First-principles data

Q: What does r²SCAN+rVV10 give for NbBi7Sb24S48 (Cm) (remark: the magnetic order is undecided)?
A: The site magnetic moment (max.) is 0.67 μ_B, the magnetization is 0.01 T, the absolute value of the spin polarization at E_F is 0.00 % and the energy change from FM to the most stable non-FM ordering is 0.0 meV per magnetic atom.

Q: What does r²SCAN give for LaCmAu2 (Pnma)?
A: The site magnetic moment (max.) is 6.94 μ_B, the magnetization is 0.00 T, the absolute value of the spin polarization at E_F is 0.00 % and the energy change from FM to the most stable non-FM ordering is -34 meV per magnetic atom.

Task: estimate the r²SCAN result for Cr3BO6 (Pnma) (remark: the magnetic order is undecided).
Answer: site magnetic moment (max.) 2.31 μ_B, magnetization 0.00 T and energy change from FM to the most stable non-FM ordering -36 meV per magnetic atom

Q: What does r²SCAN+U give for ZrMnCa2O6 (P21/c)?
A: The site magnetic moment (max.) is 2.60 μ_B, the magnetization is 0.00 T and the energy change from FM to the most stable non-FM ordering is -6 meV per magnetic atom.